Simulation summary

Task: estimate the r2SCAN+rVV10 result for Si0.95Al0.05O1.975 glass (remark: a learned potential made the glass).
Answer: mass density (ρ) 2.244 g/cm3, tensile modulus 71.720 GPa, mean cationic coordination number ⟨CN⟩ 4.010, average bond distance 1.626 angstrom and formation energy -2.967 eV/atom

Task: estimate the DFT (r2SCAN) result for Sn2Ga2Ag3 (space group P-1).
Answer: mean atomic volume 21.1 A^3/atom

Q: What does hybrid DFT (HSE06) give for Na4BeP2 (space group R-3m)?
A: The calculated band gap is 1.67 eV.

Task: estimate the DFT (r2SCAN) result for AlAgLa2 (space group Pmm2).
Answer: number of 5d electrons per lanthanum atom in filled states 2.3, centre of gravity of the occupied La 5d states with respect to the Fermi energy -1.77 eV, number of 4f electrons per lanthanum atom in filled states 0.2, centre of gravity of the occupied La 4f states with respect to the Fermi energy -1.13 eV, number of 4d electrons per silver atom in filled states 9.7 and centre of gravity of the occupied Ag 4d states with respect to the Fermi energy -5.01 eV

Task: estimate the r2SCAN+U and HSE06 result for MnCaP2O7 (space group P-1).
Answer: total (electronic + ionic) dielectric constant 8.6

Task: estimate the r2SCAN+rVV10 result for PtSr2SbN (space group P4/mmm).
Answer: modulus of rigidity (G) 39.3 GPa, tensile modulus 99.5 GPa, transverse contraction ratio 0.27, calculated density 6.94 g/cm3, bulk modulus −V(∂P/∂V) 62.0 GPa and universal anisotropic index 2.2

Q: What does rSCAN give for WCrPt2 (space group Cmmm) (remark: not the ground state)?
A: The E_f is -0.18 eV/atom.

Q: What does HSE06 + spin-orbit coupling give for electron transport in InAsS4 (space group I-4)?
A: The 900 K Seebeck coefficient when doped to 1e+18 carriers per cubic centimeter is -624 μV K⁻¹, the 900 K Seebeck coefficient when doped to 1e+19 carriers per cubic centimeter is -426 μV K⁻¹, the 900 K Seebeck coefficient when doped to 1e+20 carriers per cubic centimeter is -238 μV K⁻¹ and the 900 K Seebeck coefficient when doped to 1e+21 carriers per cubic centimeter is -107 μV K⁻¹.

Q: What does HSE06 + spin-orbit coupling give for electrons in NaGaCr2O8 (space group C2/m)?
A: The peak relaxation-time-normalized power factor at room temperature is 13 ×10¹⁰ W/(m K² s), the peak relaxation-time-normalized power factor at 600 K is 24 ×10¹⁰ W/(m K² s) and the peak relaxation-time-normalized power factor at 900 K is 29 ×10¹⁰ W/(m K² s).

Task: estimate the r2SCAN+U result for Mn4Ag3SrO12 (space group Im-3).
Answer: unscreened Drude plasma frequency ħω_p 2.94 eV, absorptance averaged over the solar spectrum in the opaque limit 65 %, VLT (10 nm film) 55 % and ⟨ε2^inter⟩ (800–2500 nm) 10

Q: What does DFT (r2SCAN) give for a neutral La vacancy defect (Vac_La) in Al2Ru2LaB (space group P4/mmm) (La-rich)?
A: The E_form is 4.19 eV.

Q: What does HSE06+D3 give for In2ZnCu2S5 (space group Cm)?
A: The calculated band gap is 1.32 eV.